Task: estimate the r2SCAN+rVV10 result for Tl2SeBr6 (I4/m).
Answer: me* 0.45 m_e

Q: What does DFT-r2SCAN give for Sr2IrPt3Sn4 (P-4m2)?
A: The plasma energy is 4.10 eV, the vF,rms is 5.21 ×10⁵ m/s, the interconnect figure of merit ρλ is 16.2 ×10⁻¹⁶ Ω m², the min. plasma freq. is 1.90 eV, the largest intraband plasma frequency is 4.84 eV and the best-axis ρλ is 11.6 ×10⁻¹⁶ Ω m².